Zr2TaSi2 [P4/mbm] was studied in r2SCAN, harmonic, where its ratio of upper to lower edge energy of the lowest-energy phonon gap with the r2SCAN meta-GGA (taken as 1 if gapless) equals 1.36, its r2SCAN zero-point vibrational energy equals 44.0 meV/atom and its r2SCAN vibrational entropy at 298 K equals 128.5 J/(mol K).
Within r²SCAN, clinopyroxene CaMgGe2O6 is found to have a heat capacity at 50 K and constant volume of 20 J/(mol K), a heat capacity at 100 K and constant volume of 70 J/(mol K), a heat capacity at 200 K and constant volume of 143 J/(mol K), a heat capacity at 298 K and constant volume of 183 J/(mol K), a heat capacity at 600 K and constant volume of 227 J/(mol K) and a heat capacity at 1000 K and constant volume of 241 J/(mol K).
Within r²SCAN, TaFeB [P-62m] is found to have a hull distance of 32 meV/atom, an atomization energy per atom of 6.84 eV/atom, a DOS at the Fermi level of 0.39 per eV per atom, a band value of the electronic specific heat coefficient of 2.76 mJ/(mol K²), a theoretical density of 12.49 g/cm^3 and a formation energy per atom including spin-orbit coupling of -0.567 eV/atom.
BiSc4Te3 [Cmmm] was studied in r2SCAN+rVV10, where its hull distance equals 57 meV/atom, its atomization energy per atom equals 4.55 eV/atom, its DOS at the Fermi level equals 0.64 per eV per atom, its band value of the electronic specific heat coefficient equals 12.08 mJ/(mol K²), its theoretical density equals 6.27 g/cm^3 and its formation energy per atom including spin-orbit coupling equals -1.175 eV/atom.
Within r²SCAN, Ba3InAlSn2 [Imm2] is found to have a hull distance of 9 meV/atom, an atomization energy per atom of 3.35 eV/atom, a DOS at the Fermi level of 0.36 per eV per atom, a band value of the electronic specific heat coefficient of 5.88 mJ/(mol K²), a theoretical density of 5.04 g/cm^3 and a formation energy per atom including spin-orbit coupling of -0.697 eV/atom.
Within PBEsol+DMFT, ScNbMnFe [P42/mmc] is found to have an electronic specific-heat coefficient γ of 19.236 mJ/(mol K²).
Within PBEsol+DMFT, the (001) surface of ZrPdIn2 [Cmcm] (6.9 Å film) is found to have an electronic specific-heat coefficient γ of 8.916 mJ/(mol K²).
Within r²SCAN, Y6CoRh5 [Cmmm] is found to have a hull distance of 17 meV/atom, an atomization energy per atom of 5.47 eV/atom, a DOS at the Fermi level of 0.33 per eV per atom, a band value of the electronic specific heat coefficient of 9.2 mJ/(mol K²) and a theoretical density of 7.70 g/cm^3.
AuZn [P2/m] was studied in r²SCAN, where its hull distance equals 10 meV/atom, its atomization energy per atom equals 2.67 eV/atom, its DOS at the Fermi level equals 0.22 per eV per atom, its band value of the electronic specific heat coefficient equals 1.06 mJ/(mol K²), its theoretical density equals 13.95 g/cm^3 and its formation energy per atom including spin-orbit coupling equals -0.228 eV/atom. In the lab, AuZn (Pm-3m) shows a formation enthalpy of -46.1 kJ/mol (298 K).
Within r²SCAN, Hf2TaIrO8 [Cmm2] is found to have a min. optical phonon freq. at Γ (imag. as negative) of 66.50 cm⁻¹, a mean linear expansion coefficient α at 300 K of 1.621 ×10⁻⁶ K⁻¹, a mean Gruneisen parameter ⟨γ⟩ (300 K) of 0.460, an isobaric heat capacity Cp at T = 300 K of 226.1 J/(mol K) and an absolute entropy at 298.15 K of 232.9 J/(mol K).
La3Zn2In [P4/mmm] was studied in r²SCAN, where its hull distance equals 21 meV/atom, its atomization energy per atom equals 3.28 eV/atom, its DOS at the Fermi level equals 0.88 per eV per atom, its band value of the electronic specific heat coefficient equals 12.42 mJ/(mol K²) and its theoretical density equals 6.56 g/cm^3.
Within r²SCAN, TiPd6Al2 [C2/m] is found to have a hull distance of 76 meV/atom, an atomization energy per atom of 4.75 eV/atom, a DOS at the Fermi level of 0.44 per eV per atom, a band value of the electronic specific heat coefficient of 9.36 mJ/(mol K²) and a theoretical density of 9.25 g/cm^3.
Within r²SCAN, TiFe6Ge6 [P6/mmm] is found to have a hull distance of 7 meV/atom, an atomization energy per atom of 4.45 eV/atom, a DOS at the Fermi level of 0.16 per eV per atom, a band value of the electronic specific heat coefficient of 4.8 mJ/(mol K²) and a theoretical density of 7.70 g/cm^3.
MgAl5S8 [F-43m] was studied in r²SCAN, where its hull distance equals 76 meV/atom, its atomization energy per atom equals 4.31 eV/atom, its DOS at the Fermi level equals 0.17 per eV per atom, its band value of the electronic specific heat coefficient equals 5.6 mJ/(mol K²) and its theoretical density equals 2.67 g/cm^3.
Within PBEsol+DMFT, Sc2Co2GeSi [P4mm] is found to have an electronic specific-heat coefficient γ of 10.578 mJ/(mol K²).
Within r²SCAN, BaSn2 [P63/mmc] is found to have a hull distance of 24 meV/atom, an atomization energy per atom of 3.52 eV/atom, a DOS at the Fermi level of 0.10 per eV per atom, a band value of the electronic specific heat coefficient of 0.66 mJ/(mol K²), a theoretical density of 5.75 g/cm^3 and a formation energy per atom including spin-orbit coupling of -0.673 eV/atom.